Formula & Symmetry & Method & Magnetization M [μB/atom] \\
\hline
Al1 O1 Zr6 & R$\bar{3}$ & r2SCAN meta-GGA & 0.00 \\
LiTiSi2O6 & C2/c & r2SCAN+U & 0.10 \\